{"compound": "monoclinic As₂Te₅", "space_group": "C2/m", "method": "r²SCAN+rVV10", "4s-projected electron count per As site in the occupied bands": 1.8, "As 4s-band center vs. E_F (occupied states) [eV]": -11.27, "4p-projected electron count per As site in the occupied bands": 3.1, "As 4p-band center vs. E_F (occupied states) [eV]": -4.19, "5s-projected electron count per Te site in the occupied bands": 1.9, "Te 5s-band center vs. E_F (occupied states) [eV]": -11.27}
{"compound": "tetragonal AuGa₂Te₄", "space_group": "P4̄2m", "method": "r²SCAN+rVV10", "average imaginary part of the interband relative permittivity (800–2500 nm)": 3.7}
{"compound": "majindeite (Mg₂Mo₃O₈)", "system": "conduction-band electrons", "method": "HSE06 + SOC", "remark": "The electrons are so heavy that they may hop rather than move in bands, which the calculation assumes", "absolute Seebeck coefficient S(T = 900 K) at doping level N = 1e+18 cm⁻³ [uV/K]": -848, "absolute Seebeck coefficient S(T = 900 K) at doping level N = 1e+19 cm⁻³ [uV/K]": -650, "absolute Seebeck coefficient S(T = 900 K) at doping level N = 1e+20 cm⁻³ [uV/K]": -451, "absolute Seebeck coefficient S(T = 900 K) at doping level N = 1e+21 cm⁻³ [uV/K]": -251}
{"compound": "BaZnOTe", "space_group": "P63mc", "method": "r2SCAN", "powder d_eff [pm/V]": 2.38, "largest second-harmonic generation d coefficient for all-parallel polarisations [pm/V]": 5.84, "nonlinear optical Miller delta δ_M [pm/V]": 0.026}
{"compound": "orthorhombic WMoO₆", "space_group": "Amm2", "method": "r2SCAN", "largest linear electro-optic coefficient [pm/V]": 1.84, "maximum electro-optic figure of merit n³r [pm/V]": 19.0, "maximum electro-optic figure of merit n³r/ε (ε along the field) [pm/V]": 1.82}
{"compound": "Pt₀.₅Ni₀.₅Si", "space_group": "Pnma", "system": "random solid solution", "method": "r2SCAN", "energy of mixing [meV atom⁻¹]": 9.5, "interaction parameter of mixing Ω_mix [eV per shared site]": 0.076, "theoretical density [g/cm³]": 9.48, "departure of the cell volume from Vegard's law (positive if larger) [%]": 1.0}
{"compound": "beta-sodium lithium sulfate", "space_group": "P31c", "method": "r2SCAN", "ferroelectric switching barrier (upper bound) [meV atom⁻¹]": 171, "potential-well depth of the polar phase (upper limit) [meV atom⁻¹]": 171, "upper limit of the intrinsic coercive field [MV/cm]": 107, "energy of the nonpolar reference structure relative to the polar phase [meV atom⁻¹]": 171}
{"compound": "Mo2Ga4Al3", "space_group": "C2/m", "method": "r2SCAN", "average imaginary part of the interband relative permittivity (800–2500 nm)": 18}
{"compound": "amorphous La55Zr37Y8 oxynitride with 39% N", "method": "r²SCAN with HSE06's shift", "remark": "a learned potential made the glass", "computed Tauc gap energy E_T [eV]": 3.171, "index of refraction (n) for 633 nm light": 2.390}
{"compound": "β-gallium sesquioxide", "space_group": "C2/m", "system": "Ga-site Be next to a vacant O site (Be(Ga)–Vac(O))", "method": "HSE06", "remark": "shallow levels aren't counted", "highest stable q [e]": 1, "lowest stable net charge [e]": -1}
{"compound": "rhombohedral rhodium(III) fluoride", "space_group": "R3̄c", "system": "vacant Rh site (Vac(Rh)), optimal growth conditions for forming the defect", "method": "r²SCAN with HSE06 band edges", "defect formation energy at the valence band maximum (q = +1) [eV]": 0.18, "defect formation energy at the valence band maximum (q = -1) [eV]": 2.90, "defect formation energy at the valence band maximum (q = -2) [eV]": 5.08, "defect formation energy at the valence band maximum (q = -3) [eV]": 7.65}
{"compound": "BaNiRhAs2", "space_group": "I-4m2", "method": "r2SCAN", "V_zz(Ba) [×10²¹ V/m²]": -6.61, "EFG asymmetry parameter η at the Ba site": 0.00, "abs(C_Q) for Ba [MHz]": 37.7, "highest ν_NQR(Ba) [MHz]": 18.9, "V_zz(Ni) [×10²¹ V/m²]": 1.64, "EFG asymmetry parameter η at the Ni site": 0.00}
{"compound": "tetragonal KTaN₂", "space_group": "I4̄2d", "method": "PBEsol", "static relative permittivity": 12.0}
{"compound": "Sc3BrCl2I6", "space_group": "Cm", "method": "HSE06+D3(BJ)", "computed band gap E_g [eV]": 3.37}
{"compound": "Re(0001)/baddeleyite-type ZrO₂(001) interface", "method": "r²SCAN+rVV10", "equilibrium interfacial distance d_0 [Å]": 1.40}
{"compound": "La6Al7", "space_group": "R-3m", "method": "r2SCAN", "saturation magnetic polarisation J_s [T]": 0.017, "spin polarization P at the Fermi energy [%]": 3}